First-principles data

crystal & symmetry & case & functional & result \\
\hline
DySeO3Cl & Pnma, no. 62 & 600 K & r2SCAN & phonon thermal conductivity along the a axis 0.64 W/mK; κ_ph ∥ b 1.8 W/mK; κ_L along c 1.1 W/mK \\
ZnCaSrAs2 & Cmc21, no. 36 & 600 K & r2SCAN+rVV10 & phonon thermal conductivity along the a axis 1.8 W/mK; κ_ph ∥ b 1.1 W/mK; κ_L along c 1.2 W/mK \\
ordered MgTe0.5S0.5 & R3m, no. 160 & 600 K & r2SCAN+rVV10 & lattice thermal conductivity κ_L 4.9 W/mK; lattice thermal conductivity κ_pure of isotopically pure material 5.0 W/mK; lattice thermal conductivity at a crystallite size of 100 nm 3.6 W/mK; lattice heat diffusivity 3.4 mm²/s; C_V 1.47 MJ/(m³ K); anharmonic phonon line width in % of frequency (heat-capacity-weighted average) 2.6 \\
FeY3O6 & Cmc21, no. 36 & 600 K & r2SCAN+U & lattice thermal conductivity κ_L 2.9 W/mK; lattice thermal conductivity κ_pure of isotopically pure material 2.9 W/mK; lattice thermal conductivity at a crystallite size of 100 nm 2.4 W/mK; lattice heat diffusivity 0.99 mm²/s; C_V 2.92 MJ/(m³ K); anharmonic phonon line width in % of frequency (heat-capacity-weighted average) 4.1 \\
CdSeO3 & Pnma, no. 62 & 300 K & r2SCAN & lattice thermal conductivity κ_L 3.8 W/mK; lattice thermal conductivity κ_pure of isotopically pure material 3.9 W/mK; lattice thermal conductivity at a crystallite size of 100 nm 2.9 W/mK; lattice heat diffusivity 1.6 mm²/s; C_V 2.41 MJ/(m³ K); anharmonic phonon line width in % of frequency (heat-capacity-weighted average) 3.3 \\
Ni2MnTi3P6O24 & R3, no. 146 & 600 K & r2SCAN+U & lattice thermal conductivity κ_L 1.7 W/mK; lattice thermal conductivity κ_pure of isotopically pure material 1.7 W/mK; lattice thermal conductivity at a crystallite size of 100 nm 1.6 W/mK; lattice heat diffusivity 0.56 mm²/s; C_V 2.97 MJ/(m³ K); anharmonic phonon line width in % of frequency (heat-capacity-weighted average) 6.2 \\
VMg30CaO32 & P4/mmm, no. 123 & 600 K & r2SCAN+U & phonon thermal conductivity along the a axis 14 W/mK; κ_ph ∥ b 14 W/mK; κ_L along c 14 W/mK \\
RuGaBiO6 & P42nm, no. 102 & 600 K & r2SCAN & lattice thermal conductivity κ_L 4.9 W/mK; lattice thermal conductivity κ_pure of isotopically pure material 4.9 W/mK; lattice thermal conductivity at a crystallite size of 100 nm 3.7 W/mK; lattice heat diffusivity 1.5 mm²/s; C_V 3.33 MJ/(m³ K); anharmonic phonon line width in % of frequency (heat-capacity-weighted average) 3.4 \\
Mg2P2Se6 & R-3, no. 148 & 600 K & r2SCAN+rVV10 & phonon thermal conductivity along the a axis 3.1 W/mK; κ_ph ∥ b 3.1 W/mK; κ_L along c 0.62 W/mK \\
luzonite-type In0.25Ga0.75As & - & 600 K & r2SCAN+rVV10 & lattice thermal conductivity κ_L 11 W/mK; lattice thermal conductivity κ_pure of isotopically pure material 11 W/mK; lattice thermal conductivity at a crystallite size of 100 nm 5.6 W/mK; lattice heat diffusivity 6.3 mm²/s; C_V 1.71 MJ/(m³ K); anharmonic phonon line width in % of frequency (heat-capacity-weighted average) 1.6 \\
Cd2GeAs4 & Pnma, no. 62 & 300 K & r2SCAN & phonon thermal conductivity along the a axis 2.4 W/mK; κ_ph ∥ b 3.7 W/mK; κ_L along c 3.0 W/mK \\
Y2GeO5 & P21/c & at 600 K & r2SCAN & phonon thermal conductivity along the a axis 1.9 W/mK; κ_ph ∥ b 3.0 W/mK; κ_L along c 2.6 W/mK \\
VAlAsO6 & P42nm, no. 102 & 300 K & r2SCAN+U & lattice thermal conductivity κ_L 23 W/mK; lattice thermal conductivity κ_pure of isotopically pure material 23 W/mK; lattice thermal conductivity at a crystallite size of 100 nm 13 W/mK; lattice heat diffusivity 7.7 mm²/s; C_V 3.01 MJ/(m³ K); anharmonic phonon line width in % of frequency (heat-capacity-weighted average) 0.98 \\
layered perovskite NiK2F4 & - & 300 K & r2SCAN+U & phonon thermal conductivity along the a axis 3.2 W/mK; κ_ph ∥ b 3.2 W/mK; κ_L along c 2.0 W/mK \\
BaLaAgSe2S & Cmcm & at 600 K & r2SCAN+rVV10 & lattice thermal conductivity κ_L 0.99 W/mK; lattice thermal conductivity κ_pure of isotopically pure material 0.99 W/mK; lattice thermal conductivity at a crystallite size of 100 nm 0.82 W/mK; lattice heat diffusivity 0.66 mm²/s; C_V 1.50 MJ/(m³ K); anharmonic phonon line width in % of frequency (heat-capacity-weighted average) 4.8 \\
ScAsO3 & C2/c, no. 15 & 600 K & r2SCAN & phonon thermal conductivity along the a axis 3.2 W/mK; κ_ph ∥ b 2.0 W/mK; κ_L along c 3.4 W/mK \\